First-principles data

SevenNet-l3i5 (machine-learned potential) gives K2Na2PbO4 in C2/m a bulk modulus K of 40 GPa.
r²SCAN gives EuTl3 in P63/mmc a bulk modulus K of 37 GPa.
r2SCAN+U gives clinopyroxene CaCoSi2O6 a bulk modulus K of 119 GPa.
r²SCAN gives La2RuGa2Ge4 in I4/mmm a bulk modulus K of 94 GPa.
r²SCAN predicts that Mg2V4B9 in Cmcm has a bulk modulus K of 229 GPa.
r2SCAN+rVV10 gives Sr3CuP2 in P3m1 a bulk modulus K of 28 GPa.
r²SCAN predicts that Cu4Au3Zn in Immm has a bulk modulus K of 153 GPa.
GGA-PBEsol predicts that half-Heusler LiMgBi has a bulk modulus K of 34 GPa.